Computed values

crystal; space group; method; result
monoclinic lanthanum manganese indium selenide (LaMnInSe3); No. 11; r2SCAN+rVV10; cell volume (12 atoms) 330.0 Å³
half-Heusler LiZnAs; F-43m; PET-OMAD-S (machine-learned potential); "unit cell volume 203.2 Å³; number of formula units Z 4"
monoclinic ruthenium palladium nickel silicide (RuPd2NiSi4); No. 6; DFT-PBE; cell volume (8 atoms) 112.2 Å³
trigonal ordered Al0.5Ga0.5N; No. 156; PBE+D3(BJ); "unit-cell volume 164.1 Å³; number of atoms in the cell 16; volume per atom 10.26 Å³"
tetragonal niobium copper silicide (Nb2CuSi2); No. 127; DFT-r2SCAN; "volume of the conventional unit cell 147.3 Å³; number of formula units Z 2"
tetragonal aluminum indium nitride (AlInN2); No. 123; DFT-r2SCAN; "conventional cell volume 42.98 Å³; number of formula units Z 1"
face-centered cubic Pd; -; DFT-PBEsol; "unit-cell volume (4 atoms) 58.05 Å³; volume per atom 14.51 Å³"
monoclinic calcium lead uranium oxide (CaPb2UO6); No. 14; r2SCAN+rVV10; unit-cell volume (Z = 2) 307.0 Å³
3C-CSi; -; DFT (LDA); "volume of the unit cell 80.59 Å³; number of atoms in the cell 8"
trigonal gold indium tin silicide (Au2InSn2Si3); No. 164; DFT-r2SCAN; "unit cell volume 367.5 Å³; number of formula units Z 2"
rhombohedral BiILu2O4; No. 166; DFT-PBE; "unit-cell volume (hexagonal axes) 430.1 Å³; number of formula units Z 3"
simple cubic Bi; -; vdW-DF-cx; unit cell volume (1 atom) 34.19 Å³
monoclinic lead mercury oxide (PbHg2O4); No. 12; DFT-HSE06; "volume of the unit cell 219.7 Å³; number of atoms in the cell 14"
NaCl-type HgPo; -; DFT-r2SCAN; "unit cell volume 243.8 Å³; number of atoms in the cell 8"
WMo3Se8; Pmm2; r2SCAN+rVV10; "conventional cell volume 248.9 Å³; number of atoms in the cell 12"
trigonal AlHgITe; No. 156; BEEF-vdW; unit-cell volume (4 atoms) 175.9 Å³
monoclinic tantalum niobium vanadium sulfide (Ta2NbVS10); No. 6; PET-MAD-S 1.6+D3(BJ) (machine-learned potential); "unit-cell volume 374.5 Å³; number of formula units Z 1"
cubic TiPd2Zn intermetallic; No. 225; DFT-r2SCAN; unit cell volume (16 atoms) 235.4 Å³
B2 AlFe; -; DFT-PBEsol; "unit cell volume 23.28 Å³; number of atoms in the cell 2; volume per atom 11.64 Å³"
Li3LuO3; R-3; DFT-r2SCAN; "cell volume V (hexagonal axes) 438.9 Å³; number of atoms in the cell 42"
BaHgPb; C2/m; DFT-r2SCAN; "unit cell volume 401.1 Å³; number of atoms in the cell 12; volume per atom 33.42 Å³"
cubic C3NZr4; No. 221; DFT-r2SCAN; "unit-cell volume 102.5 Å³; number of formula units Z 1; volume per atom 12.81 Å³"
Gd2MnFeC4; P-4m2; DFT-r2SCAN; "cell volume V 97.84 Å³; number of formula units Z 1"
ScPdGa; P63/mmc; DFT-PBEsol; "volume of the conventional unit cell 100.1 Å³; number of atoms in the cell 6"